Computed values

Q: What does r2SCAN meta-GGA give for rhombohedral Pb$_2$SSe (R$\bar{3}$m)?
A: The minimum optical phonon frequency ω$_{min}$ at the Γ point (imaginary modes negative) is 31.91 cm⁻¹.

Q: What does SevenNet-0 (machine-learned potential) give for monoclinic Hf$_2$TaWC$_4$ (C2/m)?
A: The minimum optical phonon frequency ω$_{min}$ at the Γ point (imaginary modes negative) is 67.98 cm⁻¹.

Task: estimate the r2SCAN meta-GGA result for K2AgOBr (P4/mmm) (cell parameters taken from K2NaOBr).
Answer: minimum optical phonon frequency ω$_{min}$ at the Γ point (imaginary modes negative) 48.09 cm⁻¹

Task: estimate the PET-OMAD-S (machine-learned potential) result for Ti2S (P63/mmc) (on the lattice of Ti2Se).
Answer: minimum optical phonon frequency ω$_{min}$ at the Γ point (imaginary modes negative) 99.78 cm⁻¹

Task: estimate the vdW-DF3-opt2 result for RbZnGaBr6 (P312).
Answer: minimum optical phonon frequency ω$_{min}$ at the Γ point (imaginary modes negative) 44.45 cm⁻¹

Q: What does r2SCAN meta-GGA give for TaRhPdAg (Pmmm)?
A: The minimum optical phonon frequency ω$_{min}$ at the Γ point (imaginary modes negative) is 85.63 cm⁻¹.

Q: What does HSE06 hybrid DFT give for triclinic Ba$_4$AsP$_{11}$ (P1)?
A: The minimum optical phonon frequency ω$_{min}$ at the Γ point (imaginary modes negative) is 54.54 cm⁻¹.

Task: estimate the r2SCAN+D4 result for SiO2 (C2221).
Answer: minimum optical phonon frequency ω$_{min}$ at the Γ point (imaginary modes negative) 54.68 cm⁻¹, average high-frequency dielectric constant 2.187 and polarization-averaged long-wavelength refractive index 1.479
As measured, SiO2 (phase not stated) has an electronic permittivity of 2.3 (from n squared). As measured, SiO2 (tridymite) has a refractive index of 1.47 (average).

Q: What does DFT (PBEsol) give for LuZrTaO6 (P42nm)?
A: The minimum optical phonon frequency ω$_{min}$ at the Γ point (imaginary modes negative) is 63.44 cm⁻¹, the average high-frequency dielectric constant is 5.070, the polarization-averaged long-wavelength refractive index is 2.252 and the birefringence (n$_e$ − n$_o$) is 0.111.

Task: estimate the r2SCAN meta-GGA result for zinc-blende BeS (F$\bar{4}$3m) (ε_[001] = +2%, uniaxial).
Answer: minimum optical phonon frequency ω$_{min}$ at the Γ point (imaginary modes negative) 546.5 cm⁻¹

Task: estimate the DFT-LDA result for tetragonal CaMg$_2$Hg$_2$ (I4/mmm) (using the CaMg$_2$Au$_2$ cell parameters).
Answer: minimum optical phonon frequency ω$_{min}$ at the Γ point (imaginary modes negative) 70.15 cm⁻¹

Q: What does HSE06 hybrid DFT give for monoclinic Mo$_2$SiGe (P2/m)?
A: The minimum optical phonon frequency ω$_{min}$ at the Γ point (imaginary modes negative) is -132.6 cm⁻¹.

Task: estimate the r2SCAN meta-GGA result for rhombohedral InGaPSb (R3m) (using the InGaAsSb cell parameters).
Answer: minimum optical phonon frequency ω$_{min}$ at the Γ point (imaginary modes negative) 34.65 cm⁻¹

Q: What does DFT-LDA give for tetragonal MoCo (P4/mmm)?
A: The minimum optical phonon frequency ω$_{min}$ at the Γ point (imaginary modes negative) is 184.0 cm⁻¹.

Task: estimate the PET-MAD-S 1.6 (machine-learned potential) result for Nb2AlC (R-3m) (+1.5% biaxial strain in the (0001) plane).
Answer: minimum optical phonon frequency ω$_{min}$ at the Γ point (imaginary modes negative) 171.7 cm⁻¹

Q: What does BEEF-vdW give for trigonal Pd$_2$AuSn$_2$ (P$\bar{3}$m1)?
A: The minimum optical phonon frequency ω$_{min}$ at the Γ point (imaginary modes negative) is 58.54 cm⁻¹.

Q: What does DFT (PBEsol) give for orthorhombic BaCa$_2$F$_6$ (Immm) (using the BaPb$_2$F$_6$ cell parameters)?
A: The minimum optical phonon frequency ω$_{min}$ at the Γ point (imaginary modes negative) is -56.45 cm⁻¹, the average high-frequency dielectric constant is 2.262 and the polarization-averaged long-wavelength refractive index is 1.504.

Task: estimate the DFT (PBEsol) result for rhombohedral Li$_2$CdZnSb$_2$ (R3m).
Answer: minimum optical phonon frequency ω$_{min}$ at the Γ point (imaginary modes negative) 31.33 cm⁻¹, directionally averaged lattice thermal conductivity κ$_L$ at 300 K 3.600 W/mK, phonon thermal conductivity perpendicular to the c-axis at 300 K 3.743 W/mK, lattice thermal conductivity κ$_L$ along c at 300 K 3.315 W/mK and directionally averaged lattice thermal conductivity at 300 K without isotope scattering 3.640 W/mK

Task: estimate the optPBE-vdW result for beta-HgS (ε_[001] = +0.5%, uniaxial).
Answer: minimum optical phonon frequency ω$_{min}$ at the Γ point (imaginary modes negative) 149.5 cm⁻¹

Task: estimate the rev-vdW-DF2 result for Pt3Al (Fm-3m).
Answer: minimum optical phonon frequency ω$_{min}$ at the Γ point (imaginary modes negative) 73.60 cm⁻¹

Q: What does HSE06 hybrid DFT give for Na2SrSnCl6 (R3)?
A: The minimum optical phonon frequency ω$_{min}$ at the Γ point (imaginary modes negative) is 69.53 cm⁻¹.

Q: What does DFT (PBEsol) give for Sn2Zn4SeTe5 (P3m1)?
A: The minimum optical phonon frequency ω$_{min}$ at the Γ point (imaginary modes negative) is 23.82 cm⁻¹.

Task: estimate the MACE-MPA-0+D3(BJ) (machine-learned potential) result for triclinic GaZn$_2$SbSO$_5$ (P1).
Answer: minimum optical phonon frequency ω$_{min}$ at the Γ point (imaginary modes negative) 73.22 cm⁻¹

Task: estimate the r2SCAN meta-GGA result for LaMo2Si2C (P4/mmm) (+2.4% uniaxial strain along [110], other dimensions held).
Answer: minimum optical phonon frequency ω$_{min}$ at the Γ point (imaginary modes negative) 112.9 cm⁻¹

Task: estimate the DFT (PBEsol) result for Al3P2As (P3m1).
Answer: minimum optical phonon frequency ω$_{min}$ at the Γ point (imaginary modes negative) 75.05 cm⁻¹, average high-frequency dielectric constant 8.735, directionally averaged lattice thermal conductivity κ$_L$ at 300 K 46.48 W/mK, phonon thermal conductivity perpendicular to the c-axis at 300 K 52.47 W/mK, lattice thermal conductivity κ$_L$ along c at 300 K 34.52 W/mK and directionally averaged lattice thermal conductivity at 300 K without isotope scattering 46.48 W/mK

Q: What does HSE06 hybrid DFT give for Ca2HFCl2 (P-4m2)?
A: The minimum optical phonon frequency ω$_{min}$ at the Γ point (imaginary modes negative) is 137.6 cm⁻¹.

Q: What does DFT (PBEsol) give for hexagonal Zr$_4$AsC$_2$S (P$\bar{6}$m2)?
A: The minimum optical phonon frequency ω$_{min}$ at the Γ point (imaginary modes negative) is 106.7 cm⁻¹, the phonon contribution to the basal-plane electrical resistivity at 300 K is 25.06 μΩ·cm, the ρ$_{ph}$(300 K) along c is 52.01 μΩ·cm, the electron-phonon coupling constant λ is 0.338 and the mean free path l$_e$ of conduction electrons at 300 K is 7.032 nm.

Q: What does DFT (PBEsol) give for tetragonal CoPt$_8$ (I4/mmm)?
A: The minimum optical phonon frequency ω$_{min}$ at the Γ point (imaginary modes negative) is 92.62 cm⁻¹.

Task: estimate the r2SCAN meta-GGA result for orthorhombic Sc$_2$AgGa$_3$ (Pmm2) (at a pressure of 16 GPa).
Answer: minimum optical phonon frequency ω$_{min}$ at the Γ point (imaginary modes negative) 89.96 cm⁻¹

Q: What does HSE06 hybrid DFT give for monoclinic Cs$_2$RbCdF$_6$ (C2/m)?
A: The minimum optical phonon frequency ω$_{min}$ at the Γ point (imaginary modes negative) is 28.11 cm⁻¹.

Task: estimate the r2SCAN meta-GGA result for Mg2V2O7 (P-1) (-2% biaxial strain in the (010) plane).
Answer: minimum optical phonon frequency ω$_{min}$ at the Γ point (imaginary modes negative) 73.98 cm⁻¹, average high-frequency dielectric constant 3.812 and polarization-averaged long-wavelength refractive index 1.953

Task: estimate the DFT-LDA result for cubic Sc$_3$GeO (Pm$\bar{3}$m).
Answer: minimum optical phonon frequency ω$_{min}$ at the Γ point (imaginary modes negative) 140.1 cm⁻¹